## MgAu2F8 [C2/m]
r2SCAN+rVV10 results
electric field gradient V_zz at Mg: -1.01 ×10²¹ V/m²
EFG asymmetry (Mg): 0.95
modulus of the magnesium nuclear quadrupole coupling e²Qq/h: 4.85 MHz
highest Mg NQR frequency: 1.29 MHz

## PtNiV [Pmmn]
r2SCAN results
electric field gradient V_zz at V: 1.24 ×10²¹ V/m²
modulus of the vanadium nuclear quadrupole coupling e²Qq/h: 1.56 MHz
highest V NQR frequency: 0.333 MHz
electric field gradient V_zz at Ni: 1.94 ×10²¹ V/m²
EFG asymmetry (Ni): 0.63

## AlGa2Mn3 [Cmmm]
r2SCAN results
electric field gradient V_zz at Ga: -3.26 ×10²¹ V/m²
EFG asymmetry (Ga): 0.07
modulus of the gallium nuclear quadrupole coupling e²Qq/h: 13.5 MHz
highest Ga NQR frequency: 6.74 MHz
electric field gradient V_zz at Al: -1.28 ×10²¹ V/m²
EFG asymmetry (Al): 0.02

## CuFe5P6O24 [R3]
r2SCAN+U results
electric field gradient V_zz at Cu: 1.75 ×10²¹ V/m²
EFG asymmetry (Cu): 0.00
modulus of the copper nuclear quadrupole coupling e²Qq/h: 9.33 MHz
highest Cu NQR frequency: 4.66 MHz

## CoTmCsS3 [Cmcm]
r2SCAN+rVV10 results
electric field gradient V_zz at Cs: 7.55 ×10²¹ V/m²
EFG asymmetry (Cs): 0.60
modulus of the cesium nuclear quadrupole coupling e²Qq/h: 0.626 MHz
highest Cs NQR frequency: 0.129 MHz
electric field gradient V_zz at Co: 2.13 ×10²¹ V/m²
EFG asymmetry (Co): 0.91

## Ga2VHf2 [P4/mbm]
r2SCAN results
electric field gradient V_zz at Hf: -9.61 ×10²¹ V/m²
EFG asymmetry (Hf): 0.60
modulus of the hafnium nuclear quadrupole coupling e²Qq/h: 783 MHz
highest Hf NQR frequency: 162 MHz
electric field gradient V_zz at V: 2.78 ×10²¹ V/m²
EFG asymmetry (V): 0.00

## WHg2O4 [C2/c]
r2SCAN results
electric field gradient V_zz at W: 16.9 ×10²¹ V/m²

## Rh3ZrSc2Si3 [Amm2]
r2SCAN results
electric field gradient V_zz at Sc: -0.56 ×10²¹ V/m²
EFG asymmetry (Sc): 0.09
modulus of the scandium nuclear quadrupole coupling e²Qq/h: 2.96 MHz
highest Sc NQR frequency: 0.633 MHz
electric field gradient V_zz at Zr: 0.95 ×10²¹ V/m²
EFG asymmetry (Zr): 0.28

## D019 GaTi3
r2SCAN results
electric field gradient V_zz at Ti: -2.38 ×10²¹ V/m²
EFG asymmetry (Ti): 0.18
modulus of the titanium nuclear quadrupole coupling e²Qq/h: 14.2 MHz
highest Ti NQR frequency: 3.04 MHz
electric field gradient V_zz at Ga: 0.02 ×10²¹ V/m²

## MoLiKCl6 [Cc]
r2SCAN+U+rVV10 results
electric field gradient V_zz at K: -0.94 ×10²¹ V/m²
EFG asymmetry (K): 0.39
modulus of the potassium nuclear quadrupole coupling e²Qq/h: 1.37 MHz
highest K NQR frequency: 0.704 MHz
electric field gradient V_zz at Li: 0.032 ×10²¹ V/m²
EFG asymmetry (Li): 0.43

## Cs2AlP3O10 [P21/c]
r2SCAN results
electric field gradient V_zz at Al: 0.39 ×10²¹ V/m²
EFG asymmetry (Al): 0.78
modulus of the aluminum nuclear quadrupole coupling e²Qq/h: 1.37 MHz
highest Al NQR frequency: 0.377 MHz

## Ti2Ra3S7 [I4/mmm]
r2SCAN+rVV10 results
electric field gradient V_zz at Ti: -0.54 ×10²¹ V/m²
EFG asymmetry (Ti): 0.00
modulus of the titanium nuclear quadrupole coupling e²Qq/h: 3.23 MHz
highest Ti NQR frequency: 0.693 MHz